DFT results

r2SCAN meta-GGA run on Hf3Ti2SiO12 (space group I41/a, no. 88) finished: average volume per atom = 10 Å^3/atom
HSE06 hybrid DFT run on wurtzite BeO (space group P63mc), vacancy of Be next to a vacancy of O (remark: v_Be–v_O(-4) is lower with its parts further apart; v_Be–v_O(-4) may not be converged; some electrons of v_O(-4) may be the host's own; v_O(-4) has rearranged away from the named sites; v_O(-4) may not be converged; the host may rearrange around v_O(-4)) finished: pair binding energy (positive if bound) for Fermi energy at the conduction band edge = -3.20 eV